DFT results

Ba4SrO4 (I4mm) by r2SCAN -> smallest eigenvalue of the plasma frequency tensor 1.26 eV, intermediate principal plasma energy normalized to the largest 1, integrated solar absorptance A_sol of an optically flat surface 75 %, visible light transmittance of a film 200 nm thick 7 %, plasmonic figure of merit −ε′/ε″ at 555 nm 0.00, reflectance R at λ = 555 nm 12 %
SrY2B15H2 (I4/mmm) by r2SCAN -> smallest eigenvalue of the plasma frequency tensor 0.49 eV, intermediate principal plasma energy normalized to the largest 1, integrated solar absorptance A_sol of an optically flat surface 50 %, visible light transmittance of a film 10 nm thick 82 %, plasmonic figure of merit −ε′/ε″ at 633 nm 0.00, reflectance R at λ = 633 nm 6 %
Pt2Te13 (P2_1/m), wavelength: 633, thickness: 10 by r2SCAN -> smallest eigenvalue of the plasma frequency tensor 0.66 eV, intermediate principal plasma energy normalized to the largest 0.96, reflectance R at λ = 633 nm 56 %, plasmonic figure of merit −ε′/ε″ at 633 nm 0.27, CIELAB L* 78, a* value 1
Li17Mg5Pd7Ge7Te4 (R3m) by r2SCAN+rVV10 -> smallest eigenvalue of the plasma frequency tensor 0.02 eV, intermediate principal plasma energy normalized to the largest 1, integrated solar absorptance A_sol of an optically flat surface 50 %, visible light transmittance of a film 10 nm thick 78 %, plasmonic figure of merit −ε′/ε″ at 633 nm 0.20, reflectance R at λ = 633 nm 26 %